We ran r2SCAN on Cu$_4$Sc$_3$Zn$_2$ [C2/m, #12] and found that its G is 26.9 GPa, its E is 73.8 GPa, its Poisson coefficient is 0.37, its density ρ is 6.04 g/cc, its B is 88.8 GPa and its A$_U$ is 1.5.

We ran r2SCAN on Ge$_5$Ir$_2$La$_5$ [C2/m, #12] and found that its volume-specific absorption cross-section σ$_{abs}$/V of a small sphere in H₂O (400–700 nm) is 16 μm²/μm³ and its volume-specific absorption cross-section σ$_{abs}$/V of a small sphere in H₂O (700–1350 nm) is 6.8 μm²/μm³.

When Hf3Te2Se [R32] is calculated with optB88-vdW, the wavenumber of the lowest-lying optical phonon at the Brillouin zone centre (negative if imaginary) is 86.78 1/cm.

When F$_3$Na$_2$O$_4$SSb [Cmce, #64] is calculated with r2SCAN, the elastic stiffness C11 is 71.1 GPa, the elastic stiffness C12 is 21.5 GPa, the elastic stiffness C13 is 26.4 GPa, the elastic stiffness C22 is 62.5 GPa, the elastic stiffness C23 is 27.5 GPa and the elastic stiffness C33 is 46.2 GPa.

When Fe$_6$GeV [P4/mmm, #123] is calculated with r2SCAN, the magnitude of the Ge quadrupole coupling constant is 3.37 MHz and the position of the highest-frequency peak in the germanium NQR spectrum is 0.562 MHz.

When a neutral vacant Ca site (VCa) (site 2 of 2) in ordered Ca$_4$As$_{2.5}$P$_{0.5}$ [I$\bar{4}$, #82] (pure-element reservoirs, 28-atom supercell) is calculated with PET-OMat-S (machine-learned potential), the energy of formation is 2.65 eV.

We ran HSE06+SOC on electron transport in α-SeSn and found that its maximum power factor divided by relaxation time at 300 K with a Seebeck coefficient magnitude of at least 100 μV/K is 4.4 ×10¹⁰ W/(m K² s).

We ran r²SCAN+U on the (10-11) surface of MnInO3 [P63/mmc] (ending in half a plane of In over 2 O) and found that its surface formation energy is 1.28 J/m2.

We ran r2SCAN on Mo$_5$Ta$_4$ [I4/mmm, #139] and found that its volume-specific absorption cross-section σ$_{abs}$/V of a small sphere in H₂O (400–700 nm) is 11 μm²/μm³ and its volume-specific absorption cross-section σ$_{abs}$/V of a small sphere in H₂O (700–1350 nm) is 3.9 μm²/μm³.

We ran r2SCAN on ordered NiGa$_{0.5}$Al$_{0.5}$ [P4/mmm, #123] and found that its G is 68.2 GPa, its E is 182 GPa, its Poisson coefficient is 0.33, its density ρ is 7.52 g/cc, its B is 178 GPa and its A$_U$ is 2.7.

When D022 InPd$_3$ (300 K) is calculated with r2SCAN (remark: metallic, and in good metals electrons carry most of the heat; the lattice part leaves out scattering by electrons, so may be too high), the electronic thermal conductivity κ$_e$ at 300 K estimated using the Wiedemann-Franz law is 170 W m-1 K-1, the lattice thermal conductivity (κ$_l$) along [100] is 5.7 W m-1 K-1, the lattice thermal conductivity along the b axis is 5.7 W m-1 K-1 and the lattice thermal conductivity along [001] is 7.4 W m-1 K-1.

When HfInPdZn [F$\bar{4}$3m, #216] is calculated with r2SCAN, the N(E$_F$) with SOC is 0.33 per eV per atom.